First-principles data

Compound  Space group  Method  Calculated Eg [eV]
La4Cu6MnS10  P-1  HSE06  2.52